Computed values

[r2SCAN+U] Am1 Cr4 La3 O12 in Pm: energy above hull = 4 meV/atom, density = 7.51 g/cm³, formation energy with spin-orbit coupling = -3.127 eV/atom